Computed values

DFT (r2SCAN) run on Y5CoB in P4/nmm finished: total spin moment = 0.00 μB/formula unit
hybrid DFT (HSE06) run on Y4Co4InGa in P4/m (remark: doubtful: it relaxed to a cell whose proportions differ from the given one's by over 8%; another spin order may be lower) finished: total spin moment per formula unit = 4.64 μB